DFT results

Task: estimate the r2SCAN+rVV10 with HSE06 band edges result for Fm-3m Pb(100) on P4/nmm AgLaOS(001) (remark: this method failed a lab check: a barrier's change between two metals on one substrate).
Answer: Ec − EF at the interface 1.44 eV and EF − Ev at the interface 0.954 eV

Q: What does DFT-r2SCAN give for Co4MoTi5 (P4/mmm)?
A: The incompressibility is 162 GPa.